Computed values

1. triclinic C12H18MnO14S2 [P-1]: r2SCAN+U+rVV10 shifted to the HSE06 gap direct-transition absorption onset at α = 1 × 10⁴ cm⁻¹ 4.18 eV, calculated optical absorption onset relative to Eg 1.16 eV, direct-transition absorption onset at α = 10 × 10⁴ cm⁻¹ 4.45 eV, α_dir(589 nm) 0.00 per μm, ideal PCE at 0.5 μm absorber thickness (direct transitions only) 0.7 %
2. coffinite (USiO4): r2SCAN+U shifted to the HSE06 gap direct-transition absorption onset at α = 1 × 10⁴ cm⁻¹ 3.30 eV, calculated optical absorption onset relative to Eg 0.15 eV, direct-transition absorption onset at α = 10 × 10⁴ cm⁻¹ 5.55 eV, α_dir(589 nm) 0.00 per μm, ideal PCE at 0.5 μm absorber thickness (direct transitions only) 1.8 %
3. triclinic C4H6LiN3O6 [P-1]: r2SCAN+rVV10 shifted to the HSE06 gap direct-transition absorption onset at α = 1 × 10⁴ cm⁻¹ 5.14 eV, calculated optical absorption onset relative to Eg 0.12 eV, direct-transition absorption onset at α = 10 × 10⁴ cm⁻¹ 5.45 eV, α_dir(589 nm) 0.00 per μm, ideal PCE at 0.5 μm absorber thickness (direct transitions only) 0.0 %
4. tetragonal LaMg2H7 [P41212]: r2SCAN shifted to the HSE06 gap direct-transition absorption onset at α = 1 × 10⁴ cm⁻¹ 3.80 eV, calculated optical absorption onset relative to Eg 0.36 eV, direct-transition absorption onset at α = 10 × 10⁴ cm⁻¹ 3.95 eV, α_dir(589 nm) 0.00 per μm, ideal PCE at 0.5 μm absorber thickness (direct transitions only) 0.3 %
5. brannerite-type CuV2O6 [C2/m]: r2SCAN shifted to the HSE06 gap direct-transition absorption onset at α = 1 × 10⁴ cm⁻¹ 3.46 eV, calculated optical absorption onset relative to Eg 0.19 eV, direct-transition absorption onset at α = 10 × 10⁴ cm⁻¹ 3.83 eV, α_dir(589 nm) 0.00 per μm, ideal PCE at 0.5 μm absorber thickness (direct transitions only) 1.4 %
6. monoclinic Cs6AuBr2Cl3 [C2/m]: r2SCAN+rVV10 shifted to the HSE06 gap direct-transition absorption onset at α = 1 × 10⁴ cm⁻¹ 4.12 eV, calculated optical absorption onset relative to Eg 0.11 eV, direct-transition absorption onset at α = 10 × 10⁴ cm⁻¹ 4.12 eV, α_dir(589 nm) 0.00 per μm, ideal PCE at 0.5 μm absorber thickness (direct transitions only) 0.0 %
7. triclinic NaMn(SO4)2 [P-1]: r2SCAN+U shifted to the HSE06 gap direct-transition absorption onset at α = 1 × 10⁴ cm⁻¹ 2.96 eV, calculated optical absorption onset relative to Eg 0.25 eV, direct-transition absorption onset at α = 10 × 10⁴ cm⁻¹ 3.87 eV, α_dir(589 nm) 0.00 per μm, ideal PCE at 0.5 μm absorber thickness (direct transitions only) 4.5 %
8. monoclinic C12H10N2O5Pb [Cc]: r2SCAN+rVV10 shifted to the HSE06 gap direct-transition absorption onset at α = 1 × 10⁴ cm⁻¹ 4.23 eV, calculated optical absorption onset relative to Eg 0.08 eV, direct-transition absorption onset at α = 10 × 10⁴ cm⁻¹ 4.93 eV, α_dir(589 nm) 0.00 per μm, ideal PCE at 0.5 μm absorber thickness (direct transitions only) 0.0 %
9. rhombohedral Li2PdTeO6 [R3]: r2SCAN shifted to the HSE06 gap direct-transition absorption onset at α = 1 × 10⁴ cm⁻¹ 3.70 eV, calculated optical absorption onset relative to Eg 0.01 eV, direct-transition absorption onset at α = 10 × 10⁴ cm⁻¹ 3.90 eV, α_dir(589 nm) 0.00 per μm, ideal PCE at 0.5 μm absorber thickness (direct transitions only) 0.6 %
10. RbNaLi6Si2O8 [C2/m]: r2SCAN shifted to the HSE06 gap direct-transition absorption onset at α = 1 × 10⁴ cm⁻¹ 7.29 eV, calculated optical absorption onset relative to Eg 0.66 eV, direct-transition absorption onset at α = 10 × 10⁴ cm⁻¹ 7.86 eV, α_dir(589 nm) 0.00 per μm, ideal PCE at 0.5 μm absorber thickness (direct transitions only) 0.0 %
11. CuMg2O3 [C2/m]: r2SCAN shifted to the HSE06 gap direct-transition absorption onset at α = 1 × 10⁴ cm⁻¹ 3.60 eV, calculated optical absorption onset relative to Eg 0.14 eV, direct-transition absorption onset at α = 10 × 10⁴ cm⁻¹ 3.69 eV, α_dir(589 nm) 0.00 per μm, ideal PCE at 0.5 μm absorber thickness (direct transitions only) 0.8 %
12. Cs2HgZn2H6 [P-1]: r2SCAN shifted to the HSE06 gap direct-transition absorption onset at α = 1 × 10⁴ cm⁻¹ 3.93 eV, calculated optical absorption onset relative to Eg 0.52 eV, direct-transition absorption onset at α = 10 × 10⁴ cm⁻¹ 4.20 eV, α_dir(589 nm) 0.00 per μm, ideal PCE at 0.5 μm absorber thickness (direct transitions only) 0.0 %
13. rhombohedral Ca2NCl [R-3m]: r2SCAN shifted to the HSE06 gap direct-transition absorption onset at α = 1 × 10⁴ cm⁻¹ 3.52 eV, calculated optical absorption onset relative to Eg 0.02 eV, direct-transition absorption onset at α = 10 × 10⁴ cm⁻¹ 3.97 eV, α_dir(589 nm) 0.00 per μm, ideal PCE at 0.5 μm absorber thickness (direct transitions only) 1.1 %
14. triclinic MgMoO4·H2O [P-1]: r2SCAN shifted to the HSE06 gap direct-transition absorption onset at α = 1 × 10⁴ cm⁻¹ 5.81 eV, calculated optical absorption onset relative to Eg 0.12 eV, direct-transition absorption onset at α = 10 × 10⁴ cm⁻¹ 5.90 eV, α_dir(589 nm) 0.00 per μm, ideal PCE at 0.5 μm absorber thickness (direct transitions only) 0.0 %
15. monoclinic C13H13NOS [Pc]: r2SCAN+rVV10 shifted to the HSE06 gap direct-transition absorption onset at α = 1 × 10⁴ cm⁻¹ 4.41 eV, calculated optical absorption onset relative to Eg 0.11 eV, direct-transition absorption onset at α = 10 × 10⁴ cm⁻¹ 4.67 eV, α_dir(589 nm) 0.00 per μm, ideal PCE at 0.5 μm absorber thickness (direct transitions only) 0.0 %
16. orthorhombic Tl2CaBr4 [Pbam]: r2SCAN+rVV10 shifted to the HSE06 gap direct-transition absorption onset at α = 1 × 10⁴ cm⁻¹ 3.77 eV, calculated optical absorption onset relative to Eg 0.05 eV, direct-transition absorption onset at α = 10 × 10⁴ cm⁻¹ 4.56 eV, α_dir(589 nm) 0.00 per μm, ideal PCE at 0.5 μm absorber thickness (direct transitions only) 0.3 %
17. monoclinic Ca4VF10 [C2/m]: r2SCAN+U shifted to the HSE06 gap direct-transition absorption onset at α = 1 × 10⁴ cm⁻¹ 5.08 eV, calculated optical absorption onset relative to Eg 1.28 eV, direct-transition absorption onset at α = 10 × 10⁴ cm⁻¹ 9.37 eV, α_dir(589 nm) 0.00 per μm, ideal PCE at 0.5 μm absorber thickness (direct transitions only) 0.0 %
18. triclinic C8H6ClNO4 [P-1]: r2SCAN+rVV10 shifted to the HSE06 gap direct-transition absorption onset at α = 1 × 10⁴ cm⁻¹ 4.08 eV, calculated optical absorption onset relative to Eg 0.09 eV, direct-transition absorption onset at α = 10 × 10⁴ cm⁻¹ 4.14 eV, α_dir(589 nm) 0.00 per μm, ideal PCE at 0.5 μm absorber thickness (direct transitions only) 0.0 %
19. SrYbSi4N7 [P63mc]: r2SCAN shifted to the HSE06 gap direct-transition absorption onset at α = 1 × 10⁴ cm⁻¹ 3.75 eV, calculated optical absorption onset relative to Eg 0.08 eV, direct-transition absorption onset at α = 10 × 10⁴ cm⁻¹ 4.23 eV, α_dir(589 nm) 0.00 per μm, ideal PCE at 0.5 μm absorber thickness (direct transitions only) 0.5 %
20. MgAl2Br8 [C2/c]: r2SCAN+rVV10 shifted to the HSE06 gap direct-transition absorption onset at α = 1 × 10⁴ cm⁻¹ 5.35 eV, calculated optical absorption onset relative to Eg 0.15 eV, direct-transition absorption onset at α = 10 × 10⁴ cm⁻¹ 6.19 eV, α_dir(589 nm) 0.00 per μm, ideal PCE at 0.5 μm absorber thickness (direct transitions only) 0.0 %
21. monoclinic MgCd2NpO6 [P21/c]: r2SCAN shifted to the HSE06 gap direct-transition absorption onset at α = 1 × 10⁴ cm⁻¹ 4.28 eV, calculated optical absorption onset relative to Eg 0.65 eV, direct-transition absorption onset at α = 10 × 10⁴ cm⁻¹ 4.51 eV, α_dir(589 nm) 0.00 per μm, ideal PCE at 0.5 μm absorber thickness (direct transitions only) 0.1 %
22. RbTlSiS3 [C2/m]: r2SCAN+rVV10 shifted to the HSE06 gap direct-transition absorption onset at α = 1 × 10⁴ cm⁻¹ 3.55 eV, calculated optical absorption onset relative to Eg 0.43 eV, direct-transition absorption onset at α = 10 × 10⁴ cm⁻¹ 3.81 eV, α_dir(589 nm) 0.00 per μm, ideal PCE at 0.5 μm absorber thickness (direct transitions only) 0.9 %
23. GdCuO2 [P63/mmc]: r2SCAN shifted to the HSE06 gap direct-transition absorption onset at α = 1 × 10⁴ cm⁻¹ 4.05 eV, calculated optical absorption onset relative to Eg 0.12 eV, direct-transition absorption onset at α = 10 × 10⁴ cm⁻¹ 4.10 eV, α_dir(589 nm) 0.00 per μm, ideal PCE at 0.5 μm absorber thickness (direct transitions only) 0.0 %
24. SrCa2PbBr8 [P2/m]: r2SCAN+rVV10 shifted to the HSE06 gap direct-transition absorption onset at α = 1 × 10⁴ cm⁻¹ 4.71 eV, calculated optical absorption onset relative to Eg 0.03 eV, direct-transition absorption onset at α = 10 × 10⁴ cm⁻¹ 4.90 eV, α_dir(589 nm) 0.00 per μm, ideal PCE at 0.5 μm absorber thickness (direct transitions only) 0.0 %
25. monoclinic Ba2(O2)F2 [P21/c]: r2SCAN shifted to the HSE06 gap direct-transition absorption onset at α = 1 × 10⁴ cm⁻¹ 5.42 eV, calculated optical absorption onset relative to Eg 0.37 eV, direct-transition absorption onset at α = 10 × 10⁴ cm⁻¹ 5.69 eV, α_dir(589 nm) 0.00 per μm, ideal PCE at 0.5 μm absorber thickness (direct transitions only) 0.0 %
26. tetragonal La4Si2O7Se3 [I41/amd]: r2SCAN shifted to the HSE06 gap direct-transition absorption onset at α = 1 × 10⁴ cm⁻¹ 3.44 eV, calculated optical absorption onset relative to Eg 0.11 eV, direct-transition absorption onset at α = 10 × 10⁴ cm⁻¹ 3.98 eV, α_dir(589 nm) 0.00 per μm, ideal PCE at 0.5 μm absorber thickness (direct transitions only) 1.4 %
27. trigonal Y3Ga5SiO14 [P3]: r2SCAN shifted to the HSE06 gap direct-transition absorption onset at α = 1 × 10⁴ cm⁻¹ 5.56 eV, calculated optical absorption onset relative to Eg 0.10 eV, direct-transition absorption onset at α = 10 × 10⁴ cm⁻¹ 6.47 eV, α_dir(589 nm) 0.00 per μm, ideal PCE at 0.5 μm absorber thickness (direct transitions only) 0.0 %
28. C7H5BrO2 [C2/c]: r2SCAN+rVV10 shifted to the HSE06 gap direct-transition absorption onset at α = 1 × 10⁴ cm⁻¹ 4.13 eV, calculated optical absorption onset relative to Eg 0.00 eV, direct-transition absorption onset at α = 10 × 10⁴ cm⁻¹ 4.22 eV, α_dir(589 nm) 0.00 per μm, ideal PCE at 0.5 μm absorber thickness (direct transitions only) 0.0 %
29. tetragonal K2CdZr(C2O4)4·8H2O [I-4]: r2SCAN+rVV10 shifted to the HSE06 gap direct-transition absorption onset at α = 1 × 10⁴ cm⁻¹ 5.28 eV, calculated optical absorption onset relative to Eg 0.54 eV, direct-transition absorption onset at α = 10 × 10⁴ cm⁻¹ 6.16 eV, α_dir(589 nm) 0.00 per μm, ideal PCE at 0.5 μm absorber thickness (direct transitions only) 0.0 %
30. triclinic HgAlCl4 [P-1]: r2SCAN+rVV10 shifted to the HSE06 gap direct-transition absorption onset at α = 1 × 10⁴ cm⁻¹ 3.95 eV, calculated optical absorption onset relative to Eg 0.11 eV, direct-transition absorption onset at α = 10 × 10⁴ cm⁻¹ 3.97 eV, α_dir(589 nm) 0.00 per μm, ideal PCE at 0.5 μm absorber thickness (direct transitions only) 0.0 %
31. monoclinic Rb2TlMo3F12 [C2/m]: r2SCAN+U shifted to the HSE06 gap direct-transition absorption onset at α = 1 × 10⁴ cm⁻¹ 4.21 eV, calculated optical absorption onset relative to Eg 0.80 eV, direct-transition absorption onset at α = 10 × 10⁴ cm⁻¹ 5.78 eV, α_dir(589 nm) 0.00 per μm, ideal PCE at 0.5 μm absorber thickness (direct transitions only) 0.0 %
32. monoclinic KBi(CO3)2 [C2/c]: r2SCAN shifted to the HSE06 gap direct-transition absorption onset at α = 1 × 10⁴ cm⁻¹ 5.87 eV, calculated optical absorption onset relative to Eg 0.11 eV, direct-transition absorption onset at α = 10 × 10⁴ cm⁻¹ 6.05 eV, α_dir(589 nm) 0.00 per μm, ideal PCE at 0.5 μm absorber thickness (direct transitions only) 0.0 %